Calculated properties

With r2SCAN+rVV10, we obtain for hexagonal MgAl2P2 (magnesium aluminum phosphide) (P63/mmc, no. 194) a unit-cell volume (10 atoms) of 193.0 Å³ and a volume per atom of 19.30 Å³. Calculations on triclinic C4H6N4O3S2 (P-1, no. 2) with r2SCAN+D4 yield a volume of the unit cell of 400.3 Å³, a number of formula units Z of 2 and a volume per atom of 10.53 Å³. Calculations on tetragonal Sr2H2BrCl (P4mm, no. 99) with PBEsol yield a unit cell volume (Z = 1) of 119.7 Å³. With r2SCAN+rVV10, we obtain for K3Sc2TiTe6 (C2/m) a unit cell volume of 753.1 Å³ and a number of formula units Z of 2. Calculations on rhombohedral Zn2SnGeO6 (R3, no. 146) with rigid-ion Morse (force field) yield a unit cell volume (hexagonal axes) of 306.4 Å³, a number of formula units Z of 3 and a volume per atom of 10.21 Å³. With r2SCAN, we obtain for trigonal MgBe2P2 (magnesium beryllium phosphide) (P-3m1, no. 164) a cell volume V (5 atoms) of 71.30 Å³. With HSE06, we obtain for tetragonal Ca4As2S (I4/mmm, no. 139) a cell volume (Z = 2) of 397.7 Å³ and a volume per atom of 28.41 Å³. With r2SCAN, we obtain for rhombohedral Ti-Zr-Bi compound TiZr6Bi (R-3, no. 148) a conventional cell volume (hexagonal axes, Z = 3) of 542.6 Å³ and a volume per atom of 22.61 Å³. With r2SCAN, we obtain for orthorhombic Fe-Co-Pd-Ni compound Fe3CoPdNi3 (Pmm2, no. 25) a unit-cell volume (Z = 1) of 93.61 Å³. With SevenNet-0 (machine-learned potential), we obtain for tetragonal CuAl2PSe2 (I-4m2, no. 119) a conventional cell volume of 260.2 Å³ and a number of formula units Z of 2. Calculations on PbGe (P63mc) with PET-MAD-S 1.6 (machine-learned potential) yield a cell volume V of 258.1 Å³ and a number of formula units Z of 4. With N12, we obtain for tetragonal Ta-Pd compound Ta2Pd (I4/mmm, no. 139) a volume of the unit cell (6 atoms) of 99.38 Å³. Calculations on L10 FePd with CHGNet 0.3.0 (machine-learned potential) (remark: doubtful: it relaxed to a cell whose proportions differ from the given one's by over 8%) yield a unit-cell volume (Z = 1) of 27.73 Å³. With CHGNet 0.3.0 (machine-learned potential), we obtain for LaLiOS (P4/nmm) a volume of the unit cell of 139.8 Å³, a number of atoms in the cell of 8 and a volume per atom of 17.47 Å³. Calculations on rhombohedral Sc-Co-Al compound Sc2Co3Al (R-3m, no. 166) with PBEsol yield a unit-cell volume (hexagonal axes) of 247.0 Å³, a number of formula units Z of 3 and a volume per atom of 13.72 Å³. Calculations on TaCu (Cmcm) with OFR2 yield a volume of the unit cell (Z = 4) of 117.0 Å³ and a volume per atom of 14.63 Å³. With HISS, we obtain for cubic Zn-Al compound Zn2Al (Fm-3m, no. 225) a volume of the unit cell of 218.4 Å³ and a number of formula units Z of 4. With PET-OMAD-S (machine-learned potential), we obtain for orthorhombic LaPtGe2 (lanthanum platinum germanide) (Cmcm, no. 63) a unit-cell volume (16 atoms) of 331.3 Å³. Calculations on hexagonal Sc-Ir-Al compound Sc2IrAl3 (P63/mmc, no. 194) with r2SCAN yield a unit cell volume (12 atoms) of 204.5 Å³. Calculations on tetragonal BaTb2PdO5 (barium terbium palladium oxide) (P4/mbm, no. 127) with r2SCAN yield a unit-cell volume of 251.3 Å³, a number of atoms in the cell of 18 and a volume per atom of 13.96 Å³. Calculations on trigonal Sc6Sn2S (scandium tin sulfide) (P-3m1, no. 164) with r2SCAN yield a conventional cell volume of 198.0 Å³, a number of atoms in the cell of 9 and a volume per atom of 22.00 Å³. Calculations on MnCoNi10 (C2/m) with PBEsol yield a volume of the unit cell of 252.7 Å³ and a number of atoms in the cell of 24. With r2SCAN, we obtain for rhombohedral RbBi(SO4)2 (R-3, no. 148) a volume of the conventional unit cell (hexagonal axes) of 556.6 Å³ and a number of formula units Z of 3. With PBE, we obtain for tetragonal SnSi4C5 (I-4m2, no. 119) a volume of the unit cell of 230.6 Å³ and a number of formula units Z of 2.